First-principles data

8H-SiC | r²SCANh | volume of the unit cell: 164.5 Å³ | number of atoms in the cell: 16